r2SCAN gives Ti5Sn2As2 (Cmce) an Im ε_inter at ħω = 3 eV of 14 and an Im ε_inter at ħω = 5 eV of 11.